Computed values

Compound & Space group & Case & Theory & Result \\
\hline
BaGeS2 & Pmc21 & - & r2SCAN + SOC & r2SCAN gap with SOC 1.21 eV \\
SnWO4 & P21/c & p-type carriers & HSE06 + SOC & thermopower S with 1e+18 carriers/cm³ at 300 K 662 uV/K; thermopower S with 1e+19 carriers/cm³ at 300 K 464 uV/K; thermopower S with 1e+20 carriers/cm³ at 300 K 267 uV/K; thermopower S with 1e+21 carriers/cm³ at 300 K 82 uV/K \\